## IrSc3 in #62
r²SCAN results
states at Fermi level with spin-orbit coupling: 0.49 per eV per atom
cohesive energy with spin-orbit coupling: 5.27 eV/atom

## CGe2W2Y2 in #12
r²SCAN results
states at Fermi level with spin-orbit coupling: 0.24 per eV per atom

## Al12Mg16Sb in #8
r²SCAN results
states at Fermi level with spin-orbit coupling: 0.35 per eV per atom

## BaCaLa2Te4 in #10
r2SCAN+rVV10 results
states at Fermi level with spin-orbit coupling: 0.51 per eV per atom

## Ru3Ta in #139
r²SCAN results
states at Fermi level with spin-orbit coupling: 0.98 per eV per atom
cohesive energy with spin-orbit coupling: 6.64 eV/atom

## MgSn2 in #70
r²SCAN results
states at Fermi level with spin-orbit coupling: 0.44 per eV per atom

## AlPt2SiSr in #129
r²SCAN results
states at Fermi level with spin-orbit coupling: 0.54 per eV per atom

## NSc3Sn in #65
r²SCAN results
states at Fermi level with spin-orbit coupling: 0.48 per eV per atom

## Ge3Ir4La2Y in #115
r²SCAN results
states at Fermi level with spin-orbit coupling: 0.49 per eV per atom

## Rh2Sn4Zn in #166
r²SCAN results
states at Fermi level with spin-orbit coupling: 0.37 per eV per atom

## BaPt10Sr in #47
r²SCAN results
states at Fermi level with spin-orbit coupling: 0.51 per eV per atom

## Bi2La6Se3Te in #12
r2SCAN+rVV10 results
states at Fermi level with spin-orbit coupling: 0.44 per eV per atom

## ScHfPt in Pnma
r²SCAN results
states at Fermi level with spin-orbit coupling: 0.51 per eV per atom
cohesive energy with spin-orbit coupling: 6.07 eV/atom

## CrPt2Rh3 in #65
r²SCAN results
states at Fermi level with spin-orbit coupling: 1.19 per eV per atom
cohesive energy with spin-orbit coupling: 5.06 eV/atom

## Hf2CoIr2CuGa2 in P-4m2
r²SCAN results
states at Fermi level with spin-orbit coupling: 0.42 per eV per atom

## La2PdAg3Sn4 in P-4m2
r²SCAN results
states at Fermi level with spin-orbit coupling: 0.43 per eV per atom

## WRh2Pt in Amm2
r²SCAN results
states at Fermi level with spin-orbit coupling: 0.68 per eV per atom
cohesive energy with spin-orbit coupling: 6.07 eV/atom

## Mg4Sn5 in #139
r²SCAN results
states at Fermi level with spin-orbit coupling: 0.49 per eV per atom

## CoHf2P in #11
r²SCAN results
states at Fermi level with spin-orbit coupling: 0.60 per eV per atom
cohesive energy with spin-orbit coupling: 5.94 eV/atom

## IrZn2 in #63
r²SCAN results
states at Fermi level with spin-orbit coupling: 0.22 per eV per atom
cohesive energy with spin-orbit coupling: 3.38 eV/atom

## Ca2IrCu3Ga4 in P-4m2
r²SCAN results
states at Fermi level with spin-orbit coupling: 0.36 per eV per atom

## Ti4TaN4 in I4/m
r²SCAN results
states at Fermi level with spin-orbit coupling: 0.39 per eV per atom
cohesive energy with spin-orbit coupling: 6.72 eV/atom

## ZrRhAu2 in I-4m2
r²SCAN results
states at Fermi level with spin-orbit coupling: 0.33 per eV per atom

## BiIn2Zn in #123
r2SCAN+rVV10 results
states at Fermi level with spin-orbit coupling: 0.40 per eV per atom